Simulation summary

Formula & Symmetry & Theory & Result \\
\hline
TeICl & P1 & LDA & unit cell volume 195.5 Å³; number of formula units Z 2 \\
InAl2GaAs2Sb2 & P1 & PBEsol & conventional cell volume 216.2 Å³; number of formula units Z 1; volume per atom 27.03 Å³ \\
HfMn2As2 & I4/mmm & PBEsol & unit cell volume (Z = 2) 145.7 Å³ \\
calcium zirconium sulfide & R32 & WC & unit cell volume (hexagonal axes) 695.6 Å³; number of atoms in the cell 30 \\